compound	space group	system	experiment	method	remark	result
rhombohedral K₂Ba₃Mg₂H₁₂	R3̄m	-	-	a learned potential, harmonic, at constant volume, without any electrons' part, on a structure that the potential relaxed and DFT didn't	-	constant-volume heat capacity C_V at 298 K (MLIP, harmonic approximation) 277 J/(mol K)
monoclinic Ba₆P₂TeBr₃	C2/m	-	-	r2SCAN+rVV10	-	hull distance 7 meV atom⁻¹; atomization energy per atom 4.19 eV atom⁻¹; electronic DOS g(E_F) 0.26 per eV per atom; γ_bare 7.4 mJ/(mol K²); mass density 4.63 g/cm³; energy of formation including the spin-orbit interaction -1.907 eV atom⁻¹
Y2Rh9B6	P6/mmm	-	-	r2SCAN meta-GGA	-	hull distance 0.0 meV atom⁻¹; atomization energy per atom 6.25 eV atom⁻¹; electronic DOS g(E_F) 0.18 per eV per atom; γ_bare 7.1 mJ/(mol K²); mass density 8.48 g/cm³
Zr2Co3Zn	R-3m	-	-	r2SCAN meta-GGA	-	hull distance 62 meV atom⁻¹; atomization energy per atom 4.72 eV atom⁻¹; electronic DOS g(E_F) 1.00 per eV per atom; γ_bare 14.10 mJ/(mol K²); mass density 7.98 g/cm³
orthorhombic La₃BC₃	Cmcm	-	-	r2SCAN meta-GGA	-	hull distance 37 meV atom⁻¹; atomization energy per atom 6.19 eV atom⁻¹; electronic DOS g(E_F) 0.04 per eV per atom; γ_bare 0.70 mJ/(mol K²); mass density 5.96 g/cm³
orthorhombic SrPt₂Al₄	Pnma	-	-	r2SCAN meta-GGA	-	hull distance 106 meV atom⁻¹; atomization energy per atom 4.78 eV atom⁻¹; electronic DOS g(E_F) 0.34 per eV per atom; γ_bare 5.53 mJ/(mol K²); mass density 7.62 g/cm³; energy of formation including the spin-orbit interaction -0.834 eV atom⁻¹
NpSbS	P4/nmm	-	-	r2SCAN meta-GGA	-	hull distance 0.0 meV atom⁻¹; atomization energy per atom 4.80 eV atom⁻¹; electronic DOS g(E_F) 0.04 per eV per atom; γ_bare 0.30 mJ/(mol K²); mass density 8.70 g/cm³; energy of formation including the spin-orbit interaction -1.443 eV atom⁻¹
θ-TaN	P6̄m2	-	TaN (hexagonal, P-62m): cohesive energy 7.8 eV per atom (atomization enthalpy at 298 K, thermochemical cycle); TaN (phase not stated): density 13.8 g/cm³ (given as specific gravity), formation enthalpy -252.4 kJ/mol (298 K)	r2SCAN meta-GGA	-	hull distance 22 meV atom⁻¹; atomization energy per atom 7.71 eV atom⁻¹; electronic DOS g(E_F) 0.03 per eV per atom; γ_bare 0.12 mJ/(mol K²); mass density 15.03 g/cm³; energy of formation including the spin-orbit interaction -1.332 eV atom⁻¹
tetragonal Ti₂Au₃	I4/mmm	-	-	PBEsol+DMFT	-	Sommerfeld parameter γ 20.725 mJ/(mol K²)
triclinic Pb₃In₄O₁₂	P1̄	-	-	r2SCAN+rVV10, harmonic	-	band-edge frequency ratio f_upper/f_lower of the first phononic bandgap calculated with r2SCAN (1 if no gap exists) 1.01; zero-point energy (r2SCAN) 58.7 meV atom⁻¹; lattice vibrational entropy (r2SCAN, T = 298 K) 428 J/(mol K)
amorphous SiN:H (69 at.% Si, 11 at.% N and 20 at.% H, 2.355 g/cc)	-	-	-	r2SCAN+rVV10	a learned potential made the glass	vibrational entropy at 300 K 1.88 k_B per atom; zero-point energy per atom 101 meV atom⁻¹
monoclinic YBiTe₃	P2₁/m	-	-	r2SCAN+rVV10	-	C_V,m at 50 K 70.0 J/(mol K); C_V,m at 100 K 104.5 J/(mol K); C_V,m at 200 K 119.0 J/(mol K); C_V,m at 298 K 122.0 J/(mol K); C_V,m at 600 K 124.0 J/(mol K); C_V,m at 1000 K 124.5 J/(mol K)
rhombohedral PdAuS₂	R3̄m	-	-	r2SCAN meta-GGA	-	hull distance 93 meV atom⁻¹; atomization energy per atom 3.56 eV atom⁻¹; electronic DOS g(E_F) 0.56 per eV per atom; γ_bare 5.28 mJ/(mol K²); mass density 7.59 g/cm³; energy of formation including the spin-orbit interaction -0.198 eV atom⁻¹
MgMnTeO6	P-31c	-	-	r2SCAN+U	-	C_V,m at 50 K 12.6 J/(mol K); C_V,m at 100 K 46.8 J/(mol K); C_V,m at 200 K 115.2 J/(mol K); C_V,m at 298 K 156.6 J/(mol K); C_V,m at 600 K 203.4 J/(mol K); C_V,m at 1000 K 216.0 J/(mol K)
AlB2-type TiB2	P6/mmm	-	-	r2SCAN meta-GGA	-	specific heat c at T = 300 K 0.638 J/(g K); electronic heat capacity 0.3 J/(mol K)
rhombohedral HfPd₄Al₃	R3̄m	-	-	r2SCAN meta-GGA	-	hull distance 57 meV atom⁻¹; atomization energy per atom 5.02 eV atom⁻¹; electronic DOS g(E_F) 0.45 per eV per atom; γ_bare 8.48 mJ/(mol K²); mass density 9.30 g/cm³; energy of formation including the spin-orbit interaction -0.823 eV atom⁻¹
zinc-blende MnN	-	-	-	PBEsol+DMFT	-	Sommerfeld parameter γ 12.662 mJ/(mol K²)
monoclinic FeCoSi₂	Cm	-	-	r2SCAN meta-GGA	-	hull distance 103 meV atom⁻¹; atomization energy per atom 4.98 eV atom⁻¹; electronic DOS g(E_F) 0.40 per eV per atom; γ_bare 3.76 mJ/(mol K²); mass density 6.71 g/cm³
amorphous GeAsTeSe (atomic ratio Ge:As:Te:Se = 10:5:40:45)	-	-	-	r2SCAN+rVV10	a learned potential made the glass	vibrational entropy at 300 K 5.51 k_B per atom; zero-point energy per atom 22.4 meV atom⁻¹
monoclinic Ca₂PtGe	P2₁/m	-	-	r2SCAN meta-GGA	-	hull distance 58 meV atom⁻¹; atomization energy per atom 4.30 eV atom⁻¹; electronic DOS g(E_F) 0.31 per eV per atom; γ_bare 2.88 mJ/(mol K²); mass density 5.83 g/cm³; energy of formation including the spin-orbit interaction -0.851 eV atom⁻¹
Bi-2234 (Sr₂Ca₃Bi₂Cu₄O₁₂)	-	-	-	r2SCAN+rVV10	-	hull distance 64 meV atom⁻¹; atomization energy per atom 4.82 eV atom⁻¹; electronic DOS g(E_F) 0.11 per eV per atom; γ_bare 6.0 mJ/(mol K²); mass density 6.30 g/cm³; energy of formation including the spin-orbit interaction -1.912 eV atom⁻¹
TiHg	-	slab cut parallel to the (101) plane, about 14 Å thick	-	PBEsol+DMFT	-	Sommerfeld parameter γ 12.186 mJ/(mol K²)
tetragonal VSiTe	P4/nmm	two-dimensional structure, 3 layers	-	PBEsol+DMFT	-	Sommerfeld parameter γ 6.909 mJ/(mol K²)
orthorhombic Y₅Ni₂Au₂	Cmce	-	-	r2SCAN meta-GGA	-	hull distance 58 meV atom⁻¹; atomization energy per atom 4.64 eV atom⁻¹; electronic DOS g(E_F) 0.68 per eV per atom; γ_bare 14.40 mJ/(mol K²); mass density 7.59 g/cm³; energy of formation including the spin-orbit interaction -0.574 eV atom⁻¹
monoclinic Ba₂ZnBiAs	P2₁/m	-	-	r2SCAN+rVV10	-	vibrational entropy at 50 K 49.5 J/(mol K); vibrational entropy at 100 K 111.5 J/(mol K); vibrational entropy at 200 K 189.5 J/(mol K); vibrational entropy at 298 K 237.5 J/(mol K); vibrational entropy at 600 K 323.5 J/(mol K); vibrational entropy at 1000 K 387.0 J/(mol K)
BaCl2	P-62m	-	BaCl2 (C23, Pnma): standard entropy 125 J/(mol K) (298 K)	r2SCAN+rVV10	-	vibrational entropy at 50 K 18.3 J/(mol K); vibrational entropy at 100 K 49.2 J/(mol K); vibrational entropy at 200 K 93.3 J/(mol K); vibrational entropy at 298 K 121.8 J/(mol K); vibrational entropy at 600 K 173.1 J/(mol K); vibrational entropy at 1000 K 210.9 J/(mol K)
amorphous Zr63Zn37 oxide	-	-	-	r2SCAN+rVV10	a learned potential made the glass	vibrational entropy at 300 K 2.43 k_B per atom; zero-point energy per atom 64.6 meV atom⁻¹
WMoCr	-	slab cut parallel to the (100) plane, about 9 Å thick (on the ordered crystal's own axes), with V for the outermost Cr	-	PBEsol+DMFT	-	Sommerfeld parameter γ 10.104 mJ/(mol K²)
Fe5Ni6Zn	Immm	-	-	r2SCAN meta-GGA	-	hull distance 25 meV atom⁻¹; atomization energy per atom 4.50 eV atom⁻¹; electronic DOS g(E_F) 0.57 per eV per atom; γ_bare 16.2 mJ/(mol K²); mass density 8.54 g/cm³
orthorhombic Y₂Ni₉Ga	Cmmm	-	-	r2SCAN meta-GGA	-	hull distance 4 meV atom⁻¹; atomization energy per atom 4.79 eV atom⁻¹; electronic DOS g(E_F) 0.72 per eV per atom; γ_bare 20.3 mJ/(mol K²); mass density 7.95 g/cm³
spinel MgRh₂O₄	-	-	-	r2SCAN, harmonic, at constant volume	-	C_V(298 K) from r2SCAN harmonic phonons 126.7 J/(mol K)
hexagonal Mo₃InO₉	P6mm	+3.6% uniaxial strain along [0001], other dimensions held	-	PBEsol+DMFT	-	Sommerfeld parameter γ 36.13 mJ/(mol K²)